DFT results

* Pb2SnS3 [Immm], input structure: Imm2: SevenNet-0 (machine-learned potential) bulk modulus B0 50 GPa